When CuGa2Te3I (Cm) is calculated with r2SCAN+rVV10, the tellurium 5s band centre (filled states only, valence band top at zero) is -11.61 eV, the per-atom electron population of the occupied Te(5p) states is 4.3, the tellurium 5p band centre (filled states only, valence band top at zero) is -3.15 eV, the per-atom electron population of the occupied I(5p) states is 5.2 and the iodine 5p band centre (filled states only, valence band top at zero) is -3.26 eV. We ran HSE06 hybrid DFT on triclinic C22H32CoN2O10 (P1) and found that its theoretical minimum vertical gap between the valence and conduction bands is 4.15 eV. We ran HSE06 hybrid DFT on tetragonal TaW4Mo4 (I4/mmm) and found that its mean atomic volume is 15.8 Å³/atom. We ran r2SCAN meta-GGA on the (001) facet of triclinic Ag5Au3S4 (P1) (remark: may be polar) and found that its E_surf is 0.43 J/m².